Calculated properties

Within r2SCAN+rVV10, C$_{11}$H$_{12}$ClFN$_2$O$_2$ in P$\bar{1}$, triclinic is found to have a C 2p electron count per atom (filled states) of 2.6, a carbon 2p band centre (filled states only, valence band top at zero) of -5.85 eV, a H 1s electron count per atom (filled states) of 0.6, a hydrogen 1s band centre (filled states only, valence band top at zero) of -6.46 eV, an O 2p electron count per atom (filled states) of 4.6 and an oxygen 2p band centre (filled states only, valence band top at zero) of -4.55 eV.
Within r2SCAN+U+rVV10, PdCo$_2$RbBr$_8$ in P$\bar{1}$, triclinic is found to have a Br 4p electron count per atom (filled states) of 5.4 and a bromine 4p band centre (filled states only, valence band top at zero) of -2.33 eV.
Within r2SCAN meta-GGA, BiTlP$_2$S$_7$ in P2$_1$/c, monoclinic is found to have a P 3p electron count per atom (filled states) of 2.8, a S 3p electron count per atom (filled states) of 4.5 and a sulfur 3p band centre (filled states only, valence band top at zero) of -2.30 eV.
Within r2SCAN meta-GGA, PuGe$_2$ in I4$_1$/amd, tetragonal is found to have a Pu 6d electron count per atom (filled states) of 2.3, a Pu 6d-band center vs. E$_F$ (occupied states) of -3.47 eV, a Pu 5f electron count per atom (filled states) of 5.5, a Pu 5f-band center vs. E$_F$ (occupied states) of -0.98 eV, a Ge 4s electron count per atom (filled states) of 1.2 and a Ge 4s-band center vs. E$_F$ (occupied states) of -8.83 eV.